Within DFT-PBEsol, ZnSn [I-4m2] is found to have a cell volume V of 86.53 Å³, a number of atoms in the cell of 4 and a volume per atom of 21.63 Å³.

Within revPBE, TiNi2AuZn2 [P4mm] is found to have a unit cell volume of 84.77 Å³ and a number of formula units Z of 1.

Within WC, LaCuIn3 [I4mm] is found to have a unit cell volume (10 atoms) of 234.7 Å³.

CsCr5Te2S6 [C2/m] was studied in DFT-r2SCAN, where its volume of the unit cell equals 616.3 Å³ and its number of formula units Z equals 2.

Tl3AsSe3 [R3m] was studied in DFT-r2SCAN, where its cell volume V (hexagonal axes, Z = 3) equals 632.9 Å³.

Within DFT-r2SCAN, RbZnLuBr6 [P312] is found to have a cell volume of 321.9 Å³ and a number of atoms in the cell of 9.

CaCoC2 [Amm2] was studied in DFT-r2SCAN, where its cell volume V (Z = 2) equals 100.5 Å³.

Within PET-OMat-S (machine-learned potential), Li2HfVO4 [P4/mmm] is found to have a volume of the unit cell (Z = 1) of 77.67 Å³.

InAlN2 [R3m] was studied in DFT-PBEsol, where its volume of the conventional unit cell (hexagonal axes) equals 154.7 Å³, its number of formula units Z equals 3 and its volume per atom equals 12.89 Å³.

ZnGeAs2 [P-4m2] was studied in DFT-PBE, where its volume of the conventional unit cell (Z = 1) equals 94.20 Å³.

BaPdAgBi2 [P4/nmm] was studied in DFT-PBEsol, where its unit-cell volume equals 267.7 Å³ and its number of formula units Z equals 2.

Within DFT-r2SCAN, CuGa2Si2N5 [P1] is found to have a conventional cell volume of 414.8 Å³ and a number of atoms in the cell of 40.

N-Nb2O5 [C2/m] was studied in MACE-MPA-0 (machine-learned potential), where its cell volume (Z = 16) equals 1669 Å³.

Within PET-MAD-S 1.6 (machine-learned potential), CaTiF6 [Fm-3m] is found to have a unit cell volume of 559.2 Å³ and a number of atoms in the cell of 32.

Within mBEEF, Sn3CdSSe3 [R3m] is found to have a volume of the conventional unit cell (hexagonal axes) of 649.5 Å³ and a number of atoms in the cell of 24.

Within rigid-ion Morse (force field), Ba6SnSiO10 [I-42m] is found to have a conventional cell volume (36 atoms) of 645.8 Å³ and a volume per atom of 17.94 Å³.